Simulation summary

Within DFT (r2SCAN), LiSc8In23 in P4/mmm is found to have a crystal density of 6.98 g/cm³, a ΔE vs. competing phases of -4 meV per atom, an atomisation energy per atom of 3.20 eV per atom and a DOS at the Fermi level of 0.42 per eV per atom.

Nb12VSn3 in Pmmm was studied in DFT (r2SCAN), where its net magnetic moment μ equals 0.01 μB/atom.